1. monoclinic BaNb₃O₇N (space group Cm, no. 8): DFT-r2SCAN convex hull distance ΔE_hull 101 meV per atom, cohesive energy (E_coh) 6.57 eV/atom, density ρ 4.99 g/cm³
2. orthorhombic RhVO₄ (space group Cmcm, no. 63): DFT-r2SCAN convex hull distance ΔE_hull 0.0 meV per atom, cohesive energy (E_coh) 5.44 eV/atom, density ρ 5.02 g/cm³
3. monoclinic AgCo(SeO₄)₂ (space group C2/m, no. 12): r2SCAN+U convex hull distance ΔE_hull 4 meV per atom, density ρ 4.72 g/cm³
4. monoclinic Rb₂PbAs₂O₇ (space group C2/c, no. 15): DFT-r2SCAN convex hull distance ΔE_hull 0.0 meV per atom, cohesive energy (E_coh) 4.15 eV/atom, density ρ 5.00 g/cm³, energy of formation including the spin-orbit interaction -1.625 eV/atom
5. Rb2GeSe3 (space group P-1): r2SCAN+rVV10 convex hull distance ΔE_hull 0.0 meV per atom, cohesive energy (E_coh) 3.33 eV/atom, density ρ 3.97 g/cm³
6. monoclinic BaSr₂IrO₆ (space group P2₁/c, no. 14): DFT-r2SCAN convex hull distance ΔE_hull 89 meV per atom, cohesive energy (E_coh) 5.20 eV/atom, density ρ 6.38 g/cm³, energy of formation including the spin-orbit interaction -2.228 eV/atom
7. C15H20O3 (space group Cc): r2SCAN+rVV10 convex hull distance ΔE_hull 179 meV per atom, cohesive energy (E_coh) 4.69 eV/atom, density ρ 1.36 g/cm³
8. RbGeVSe3 (space group P21/m): r2SCAN+rVV10 convex hull distance ΔE_hull 31 meV per atom, cohesive energy (E_coh) 3.90 eV/atom, density ρ 4.72 g/cm³